Computed values

Within PBE, cesium tin oxide (Cs₂Sn₂O₃) (space group I2₁3) is found to have a net magnetization of 0.00 Bohr magnetons per atom.
the Ta-Rh compound TaRh₂ (space group Pnma) was studied in PBE, where its net magnetization equals 0.00 Bohr magnetons per atom.
Within r2SCAN, CoICl (space group Pna21) is found to have a net magnetization of 0.00 Bohr magnetons per atom.
rubidium bromide (Rb₄Br) (space group P3̄m1) was studied in optB86b-vdW, where its net magnetization equals 0.00 Bohr magnetons per atom.
CaY₂S₂F₄ (space group I4mm) was studied in optB86b-vdW, where its net magnetization equals 0.00 Bohr magnetons per atom.
Within r2SCAN, europium copper phosphide (Eu₂Cu₆P₅) (space group I4/mmm) is found to have a net magnetization of 1.05 Bohr magnetons per atom.
strontium hydride (SrH₂) (space group Fm3̄m) was studied in HSE06, where its net magnetization equals 0.00 Bohr magnetons per atom.
Cs₃CrO₄F (space group I4/mcm) was studied in r2SCAN, where its net magnetization equals 0.00 Bohr magnetons per atom.
Fe6CN2 (space group C2/m) was studied in r2SCAN, where its net magnetization equals 0.58 Bohr magnetons per atom.
niobium osmium antimonide (NbOsSb) (space group F4̄3m) was studied in r2SCAN, where its net magnetization equals 0.00 Bohr magnetons per atom.
ThAl2 (space group P6/mmm) was studied in r2SCAN, where its net magnetization equals 0.00 Bohr magnetons per atom.
Within PBEsol, Lu4Bi3 (space group I-43d) is found to have a net magnetization of 0.00 Bohr magnetons per atom.
Within PBE, cesium platinum antimonide (Cs₂PtSb₂) (space group Cmcm) is found to have a net magnetization of 0.00 Bohr magnetons per atom.
Within r2SCAN, the Sr-Ni-Zn compound Sr₆NiZn₃ (space group Immm) is found to have a net magnetization of 0.02 Bohr magnetons per atom.
cesium manganese oxide (Cs₃Mn₂O₆) (space group R3m) was studied in r2SCAN+U (remark: the magnetic order is undecided), where its net magnetization equals 0.00 Bohr magnetons per atom.
calcium iron oxide (CaFe₂O₄) (space group Cc) was studied in PBE, where its net magnetization equals 0.00 Bohr magnetons per atom.